Computed values

crystal & symmetry & theory & remark & net magnetic moment μ [Bohr magnetons per atom] \\
\hline
Y3Rh2Ge & Pnma & DFT-r2SCAN & - & 0.00 \\
RbNiO$_2$ & C2/m & r²SCAN+U & the magnetic order is undecided & 0.25 \\
Cs2FeMoS4 & Fddd & r²SCAN+rVV10 & - & 0.25 \\
Sc$_2$Hf$_2$C$_2$NCl$_2$ & P$\bar{3}$m1 & DFT-r2SCAN & - & 0.00 \\